AlBe16Li3Pd4 (space group #215) by r²SCAN => lowest Drude plasma frequency in any crystal direction 3.78 eV, max. eigenvalue of the ωp tensor 3.78 eV, ωp,a 3.78 eV, plasma frequency ωp along b 3.78 eV, intraband plasma frequency for c-axis polarisation 3.78 eV, rms Fermi velocity 5.46 10⁵ m/s